O vacancy in Mg4Nb2O9 (space group P-3c1) (site 6f at 0.29 0 0.25) was studied in r2SCAN with HSE06 band edges (remark: further charges may be stable), where its emission width at 300 K (hole capture at charge +1) equals 0.69 eV.